DFT results

- Eu$_{2}$InN (space group R$\bar{3}$m, #166): r2SCAN unit cell volume (hexagonal axes, 12 atoms) 287.0 Å³
- Cu$_{2}$GaSr (space group R$\bar{3}$m, #166): r2SCAN unit cell volume (hexagonal axes, 12 atoms) 248.4 Å³
- Nb12AlSi5C6 (space group P-62m): PET-OMAD-S (machine-learned potential) unit cell volume 331.4 Å³, number of formula units Z 1
- Si2C (space group Imm2): non-SCC DFTB (tight binding) (remark: doubtful: it relaxed to a cell whose proportions differ from the given one's by over 8%) unit cell volume 174.9 Å³, number of atoms in the cell 12